Computed values

With r2SCAN+rVV10, we obtain for Ba4AuP2 [Imma] an electrons outside the atoms per formula unit of 0.19.
With r²SCAN, we obtain for Ca2Mg5Zn4 [Immm] an electrons outside the atoms per formula unit of 0.27.
With r²SCAN, we obtain for La12Fe6In [Im-3] an electrons outside the atoms per formula unit of 0.40.
Calculations on Zr [P63/mmc] with r²SCAN yield an electrons outside the atoms per formula unit of 0.02.